Calculated properties

Within r2SCAN+rVV10, monoclinic silver palladium bromide (Ag3PdBr7) (space group Cm) is found to have a volume of the conventional unit cell (22 atoms) of 609.2 Å³.
L21 Ni2MnIn was studied in HSEsol, where its volume of the conventional unit cell equals 220.5 Å³ and its number of atoms in the cell equals 16.
Within CHGNet 0.3.0 (machine-learned potential), Ba3NiNb2O9 (space group P-3m1) is found to have a volume of the conventional unit cell (Z = 1) of 212.2 Å³ and a volume per atom of 14.15 Å³.
Pd3Pt3Pb14 (space group R3m) was studied in DFT (PBEsol), where its volume of the conventional unit cell (hexagonal axes) equals 1478 Å³, its number of formula units Z equals 3 and its volume per atom equals 24.64 Å³.
Sc5SbTe4 (space group I4/m) was studied in r2SCAN+rVV10, where its volume of the conventional unit cell equals 503.6 Å³ and its number of formula units Z equals 2.
Within r2SCAN+rVV10, tetragonal cesium lithium selenide (CsLiSe) (space group P4/nmm) is found to have a volume of the conventional unit cell of 169.9 Å³ and a number of formula units Z of 2.
Within r2SCAN meta-GGA, BaMnNiP2 (space group I-4m2) is found to have a volume of the conventional unit cell (10 atoms) of 194.3 Å³.
Within PET-MAD-S 1.6 (machine-learned potential), orthorhombic tungsten molybdenum nitride (WMoN2) (space group Pnnm) (remark: doubtful: the cells may differ in a second way, such as a distortion that only some of them made, so their differences needn't come from the stated change) is found to have a volume of the conventional unit cell of 79.85 Å³ and a number of formula units Z of 2.
Within AM05, monoclinic strontium gallium tantalum oxide (Sr2GaTaO6) (space group C2/m) is found to have a volume of the conventional unit cell of 245.3 Å³ and a number of atoms in the cell of 20.
MgInSi (space group Cmcm) was studied in r2SCAN meta-GGA, where its volume of the conventional unit cell equals 3476 Å³ and its number of atoms in the cell equals 156.
Within r2SCAN meta-GGA, OsBeSi (space group Fdd2) is found to have a volume of the conventional unit cell of 272.2 Å³ and a number of formula units Z of 8.
Within Hartree-Fock, Na2MgZrSe4 (space group P2/m) is found to have a volume of the conventional unit cell of 197.6 Å³, a number of atoms in the cell of 8 and a volume per atom of 24.69 Å³.
half-Heusler LiCdP (space group F-43m) was studied in r2SCAN meta-GGA, where its volume of the conventional unit cell (Z = 4) equals 226.1 Å³.
trigonal cadmium antimonide (Cd3Sb2) (space group P-3m1) was studied in DFT (PBEsol), where its volume of the conventional unit cell equals 131.7 Å³ and its number of atoms in the cell equals 5.
Within r2SCAN meta-GGA, monoclinic Cu-Ag-Au compound Cu4Ag3Au2 (space group C2/m) is found to have a volume of the conventional unit cell of 266.2 Å³ and a number of atoms in the cell of 18.
tetragonal Zr-Ti-W compound ZrTi2W (space group P4/mmm) was studied in WC, where its volume of the conventional unit cell equals 70.10 Å³ and its number of atoms in the cell equals 4.
orthorhombic magnesium zinc oxide (MgZnO2) (space group Pmn21) was studied in WC, where its volume of the conventional unit cell (8 atoms) equals 94.72 Å³.
orthorhombic Hf-Zr-Co-Zn compound HfZrCo2Zn (space group Imm2) was studied in DFT (PBEsol), where its volume of the conventional unit cell (10 atoms) equals 151.1 Å³.
Bi2Si2O7 (space group P-1) was studied in r2SCAN meta-GGA, where its volume of the conventional unit cell (Z = 2) equals 298.5 Å³.
trigonal calcium scandium sulfide (Ca2ScS3) (space group P-3m1) was studied in r2SCAN meta-GGA, where its volume of the conventional unit cell equals 125.5 Å³, its number of atoms in the cell equals 6 and its volume per atom equals 20.92 Å³.
Within DFT (PBEsol), tetragonal Mn-Fe-Pt-Ni compound MnFePtNi9 (space group P4mm) is found to have a volume of the conventional unit cell of 132.5 Å³, a number of atoms in the cell of 12 and a volume per atom of 11.04 Å³.
monoclinic SrB8O7N4 (space group C2) was studied in r2SCAN meta-GGA, where its volume of the conventional unit cell equals 422.0 Å³ and its number of formula units Z equals 2.
monoclinic Mg-Ag-Au compound Mg8Ag2Au (space group C2/m) was studied in r2SCAN meta-GGA, where its volume of the conventional unit cell (Z = 2) equals 440.0 Å³.
Within r2SCAN meta-GGA, MoNi6In (space group P4/mmm) is found to have a volume of the conventional unit cell (8 atoms) of 96.57 Å³.